Calculated properties

At the HSE06 level, the (F_O + C_O) complex in alpha-quartz silicon(IV) oxide (remark: the host may rearrange around C_O–F_O(+3); C_O–F_O(+3) may not be converged; C_O–F_O(+1) has rearranged away from the named sites) shows a transition level (1+/3+) above E_v of 1.05 eV and a transition level (1+/3+) below E_c of 6.73 eV. According to DD-RSH-CAM, Zr_Sr in SrZr(PO4)2 in #2 (remark: further charges may be stable) has a double donor level (1+/2+) above E_v of 5.31 eV, a double donor level (1+/2+) below E_c of 3.11 eV and a donor level (0/1+) above E_v of 7.20 eV. According to HSE06, the (C_i + C_i) complex in carbon in #227 has a donor level (0/1+) above E_v of 0.32 eV, a donor level (0/1+) below E_c of 4.98 eV, an acceptor level (1-/0) above E_v of 4.78 eV and an acceptor level (1-/0) below E_c of 0.52 eV. According to r²SCAN, the (Si_Al + C_O) complex in corundum (aluminum(III) oxide) has a triple donor level (2+/3+) above E_v of 1.25 eV, a double donor level (1+/2+) above E_v of 1.49 eV, a donor level (0/1+) above E_v of 2.35 eV, an acceptor level (1-/0) above E_v of 4.07 eV and a transition level (3-/1-) above E_v of 6.81 eV. According to DD-RSH-CAM, Cl on O's site in Pd(IO3)2 in Pbca (site 8c at 0.12 0.68 0.61) has a donor level (0/1+) above E_v of 2.56 eV, a donor level (0/1+) below E_c of 1.74 eV, an acceptor level (1-/0) above E_v of 2.76 eV and an acceptor level (1-/0) below E_c of 1.54 eV. According to HSE06, Ta on La's site in hexagonal La2O3 in P-3m1 (remark: further charges may be stable) has a transition level (4-/3-) above E_v of 4.88 eV and a transition level (4-/3-) below E_c of 0.40 eV. At the r2SCAN with HSE06 band edges level, N_O in Ca3SiO in #74 (remark: Its formation energy is below zero at every Fermi level, so either the crystal takes up this defect in bulk, or a competing phase that would limit it isn't listed) shows an acceptor level (1-/0) above E_v of 0.00 eV and an acceptor level (1-/0) below E_c of 0.58 eV. According to HSE06, K on Ba's site in BaSb2O6 in P-31m (remark: further charges may be stable) has a transition level (1-/1+) above E_v of 0.79 eV and a transition level (1-/1+) below E_c of 4.04 eV.